hybrid DFT (HSE06) gives the sodium silver phosphide Na₃Ag₃P₂ [R3̄m, rhombohedral] a theoretical min. direct gap of 1.05 eV. hybrid DFT (HSE06) gives the platinum zirconium selenide Pt₂ZrSe₆ [P3̄1m, trigonal] a theoretical min. direct gap of 1.41 eV.